cinnabar HgTe by GGA-PBEsol -> volume of the unit cell (6 atoms) 179.8 Å³
Co5Pt4Ni (space group P3m1) by EAM (force field) -> volume of the unit cell 125.6 Å³, number of formula units Z 1
gamma-CuI by GGA-PBE -> volume of the unit cell (Z = 4) 228.0 Å³
Sr₂LaTe₃ (space group P-3m1) by PET-MAD-S 1.6 (machine-learned potential) -> volume of the unit cell (6 atoms) 217.7 Å³, volume per atom 36.28 Å³
Zr3NbSb2As2 (space group P-6m2) by r²SCAN -> volume of the unit cell (16 atoms) 348.5 Å³
diamond cubic Si (space group Fd-3m) by GGA-PBE -> volume of the unit cell 164.1 Å³, number of atoms in the cell 8, volume per atom 20.52 Å³
Hf₂WPt (space group Cmmm) by BEEF-vdW -> volume of the unit cell 147.6 Å³, number of atoms in the cell 8, volume per atom 18.45 Å³
NbBe₂C₂ (space group P-3m1) by r²SCAN -> volume of the unit cell 43.20 Å³, number of atoms in the cell 5, volume per atom 8.640 Å³
TaAgGe₂ (space group P4/nmm) by TM -> volume of the unit cell (Z = 2) 130.6 Å³
Ta2FeCo5Be2 (space group P4/mbm) by r²SCAN -> volume of the unit cell (20 atoms) 226.0 Å³
SrMgHfPt₂ (space group I-4m2) by HSE -> volume of the unit cell 226.0 Å³, number of atoms in the cell 10, volume per atom 22.60 Å³
cubic Na₃SbSe₄ by r²SCAN -> volume of the unit cell (Z = 2) 420.0 Å³, volume per atom 26.25 Å³